According to r²SCAN+rVV10 with HSE06 band edges, a hexagonal niobium nitride (10-11)/monoclinic arsenic trisulfide (010) stack (remark: this method failed a lab check: a barrier's change between two metals on one substrate) has an electron barrier of 1.98 eV and a hole barrier of 0.72 eV.
According to r²SCAN+rVV10 with HSE06 band edges, Fm-3m ScS(100) on Cmc21 Bi2SiO5(110) (remark: this method failed a lab check: a barrier's change between two metals on one substrate) has an electron barrier of 0.272 eV and a hole barrier of 3.47 eV.
At the r²SCAN with HSE06 band edges level, the silicon(110)–nickel diantimonide interface (remark: this method failed its lab check) shows an electron barrier of 0.82 eV and a hole barrier of 0.30 eV.
At the r²SCAN+rVV10 with HSE06 band edges level, a cubic ScPt<sub>3</sub>(111)/rhombohedral yttrium oxyfluoride (0001) stack (remark: this method failed a lab check: a barrier's change between two metals on one substrate) shows an electron barrier of 2.85 eV and a hole barrier of 3.81 eV.
According to r²SCAN+rVV10 with HSE06 band edges, a tetragonal yttrium disilicide (001)/orthorhombic strontium pyrotantalate (010) stack (remark: this method failed a lab check: a barrier's change between two metals on one substrate) has an electron barrier of 0.0830 eV and a hole barrier of 4.27 eV.
At the r²SCAN+rVV10 with HSE06 band edges level, P-3m1 TiSe2(0001) on Cmcm BaPdS2(110) (remark: this method failed a lab check: a barrier's change between two metals on one substrate) shows an electron barrier of 0.614 eV and a hole barrier of 0.588 eV.
According to r²SCAN with HSE06 band edges, the 3C-SiC(110)–erbium monosilicide interface (remark: this method failed its lab check; 4f levels left out) has an electron barrier of 0.51 eV and a hole barrier of 1.71 eV.
At the r²SCAN with HSE06 band edges level, La on GaN(0001) (remark: this method failed its lab check) shows an electron barrier of 0.28 eV and a hole barrier of 2.88 eV.
According to r²SCAN+rVV10 with HSE06 band edges, iron(110)/lead(II) oxide (001) has an electron barrier of 0.59 eV.
According to r²SCAN+rVV10 with HSE06 band edges, a cubic Sr<sub>3</sub>SnO(100)/orthorhombic LaAsTe(001) stack (remark: this method failed a lab check: a barrier's change between two metals on one substrate) has an electron barrier of -0.129 eV and a hole barrier of 0.584 eV.
According to r²SCAN with hybrid band edges, a gallium nitride channel with an amorphous Ta<sub>0.8</sub>Ca<sub>0.2</sub>O<sub>1.6</sub>N<sub>0.4</sub> dielectric (remark: a learned potential made the glass; this method failed a lab check: barrier for electrons) has an electron barrier of 0.916 eV.
According to r²SCAN+rVV10 with HSE06 band edges, a fcc platinum(111)/cubic strontium telluride (100) stack (remark: this method failed a lab check: a barrier's change between two metals on one substrate) has an electron barrier of 1.00 eV and a hole barrier of 1.19 eV.
At the r²SCAN with HSE06 band edges level, the c-BN(001)–nickel monoaluminide interface (remark: this method failed its lab check) shows an electron barrier of 2.72 eV and a hole barrier of 3.06 eV.
At the r²SCAN+rVV10 with HSE06 band edges level, a tetragonal SrGa<sub>4</sub>(101)/rhombohedral molybdenum disulfide (0001) stack (remark: this method failed a lab check: a barrier's change between two metals on one substrate) shows an electron barrier of 0.360 eV and a hole barrier of 1.05 eV.
At the r²SCAN with HSE06 band edges level, the zinc selenide (110)–V<sub>3</sub>Pt interface (remark: this method failed its lab check) shows an electron barrier of 0.98 eV and a hole barrier of 1.31 eV.
According to r²SCAN+rVV10 with HSE06 band edges, Fm-3m Ir(111) on P63mc CdS(10-10) (remark: this method failed a lab check: a barrier's change between two metals on one substrate) has an electron barrier of 0.290 eV and a hole barrier of 1.90 eV.
According to r²SCAN+rVV10 with HSE06 band edges, an antiperovskite Ti<sub>3</sub>AlN(110)/perovskite SrBiO<sub>3</sub>(010) stack (remark: this method failed a lab check: a barrier's change between two metals on one substrate) has an electron barrier of -0.20 eV and a hole barrier of 1.29 eV.
According to r²SCAN with HSE06 band edges, the silicon(001)–rhenium monosilicide interface, with segregated B (remark: this method failed its lab check) has an electron barrier of 0.72 eV and a hole barrier of 0.39 eV.
At the r²SCAN+rVV10 with HSE06 band edges level, bismuth(0001)/sodium chloride (001) shows an electron barrier of 3.05 eV.
At the r²SCAN+rVV10 with HSE06 band edges level, Cmcm TiSi2(010) on P4/nmm TmOI(001) (remark: this method failed a lab check: a barrier's change between two metals on one substrate; 4f levels left out) shows an electron barrier of 0.52 eV and a hole barrier of 3.49 eV.
At the r²SCAN+rVV10 with HSE06 band edges level, a body-centered tetragonal indium(001)/cubic potassium chloride (100) stack (remark: this method failed a lab check: a barrier's change between two metals on one substrate) shows an electron barrier of 2.71 eV and a hole barrier of 3.89 eV.
At the r²SCAN+rVV10 with HSE06 band edges level, a trigonal Sb<sub>2</sub>Te(0001)/spinel magnesium scandium sulfide (110) stack (remark: this method failed a lab check: a barrier's change between two metals on one substrate) shows an electron barrier of 0.19 eV and a hole barrier of 2.41 eV.
At the r²SCAN with HSE06 band edges level, the silicon(111)–tungsten disilicide interface, with segregated Cl (remark: this method failed its lab check) shows an electron barrier of 0.37 eV and a hole barrier of 0.75 eV.
At the r²SCAN with HSE06 band edges level, ZrSi on InAlAs2(001) (remark: this method failed a lab check: a barrier's change between two contacts on one III–V crystal; this method failed a lab check: a barrier's change between two nitrides or other such compounds on Si or Ge) shows an electron barrier of 0.535 eV and a hole barrier of 0.825 eV.
At the r²SCAN with HSE06 band edges level, the 3C-SiC(110)–niobium trialuminide interface (remark: this method failed its lab check) shows an electron barrier of 0.45 eV and a hole barrier of 1.77 eV.
At the r²SCAN+rVV10 with HSE06 band edges level, antimony(0001)/tetragonal zirconia-structured zirconia(101) shows an electron barrier of 1.98 eV.
According to r²SCAN+rVV10 with HSE06 band edges, a cubic ruthenium aluminide (110)/rhombohedral alumina(01-12) stack (remark: this method failed a lab check: a barrier's change between two metals on one substrate) has an electron barrier of 3.93 eV and a hole barrier of 4.27 eV.
According to r²SCAN with HSE06 band edges, Hf2Ga3 on Ge(111) (remark: this method failed its lab check) has an electron barrier of 0.57 eV and a hole barrier of 0.08 eV.
According to r²SCAN+rVV10 with HSE06 band edges, an orthorhombic BaAg<sub>2</sub>(011)/orthorhombic calcium orthostannate (010) stack (remark: this method failed a lab check: a barrier's change between two metals on one substrate) has an electron barrier of 1.01 eV and a hole barrier of 3.47 eV.
According to r²SCAN+rVV10 with HSE06 band edges, an α-Ga(001)/tetragonal digallium pentatelluride (101) stack (remark: this method failed a lab check: a barrier's change between two metals on one substrate) has an electron barrier of 0.60 eV and a hole barrier of 0.90 eV.
At the r²SCAN+rVV10 with HSE06 band edges level, copper(111)/Si-terminated lanthanum oxyorthosilicate (010) shows an electron barrier of 2.28 eV.
At the r²SCAN with HSE06 band edges level, Hf2Ga3 on AlN(0001) (remark: this method failed its lab check) shows an electron barrier of 2.46 eV and a hole barrier of 3.15 eV.